Calculated properties

Ag2HgSiSeS3 [Cm]; r²SCAN + SOC (remark: The undoped crystal's own electrons and holes change the coefficient by 10 μV/K or more up to 10¹⁸ per cm³ at 600 K and up to 10¹⁹ at 900 K, and the second set's often at heavier doping and lower temperature too. Those values, of which some even have their sign reversed, hang on the gap, and on giving electrons and holes the same relaxation time. r2SCAN usually makes a gap too narrow. HSE06 gives these bands a gap of 1.33 eV); undoped Seebeck coefficient with scattering by density of states (600 K) -560 μV/K; undoped Seebeck coefficient with scattering by density of states (900 K) -369 μV/K